DFT results

According to HSE06, SrCaAgIO₆ (Pc) has a calculated minimum vertical gap between the valence and conduction bands of 2.84 eV, a calculated fundamental gap including spin–orbit effects of 2.82 eV, a ρ of 5.47 g/cm^3 and an E_compound − E_competing phases of 2 meV atom⁻¹.
According to r2SCAN, Cu₄AgAu (F4̄3m) has a DOS at E_F with SOC of 0.30 per eV per atom.
According to PBEsol+D3, metacinnabar (HgS) (+0.5% uniaxial strain along [001]) has a strain energy of 0.011 meV atom⁻¹ and an applied uniaxial stress (σ > 0 for tension) of 0.022 GPa.
At the r2SCAN level, Ca2In17 (R-3m) shows an interband part of Im ε(ω) at a photon energy of 0.5 eV of 198, an interband part of Im ε(ω) at a photon energy of 0.75 eV of 121, an interband part of Im ε(ω) at a photon energy of 1 eV of 76, an interband part of Im ε(ω) at a photon energy of 1.25 eV of 53, an interband part of Im ε(ω) at a photon energy of 1.5 eV of 37 and an interband part of Im ε(ω) at a photon energy of 2 eV of 20.